First-principles data

When La2Cu2O5 (Pnma, No. 62) (temperature: 300) is calculated with Boltzmann equation in r2SCAN+U, the mean phonon Γ/ω (r2SCAN+U, 300 K) is 2.9 %.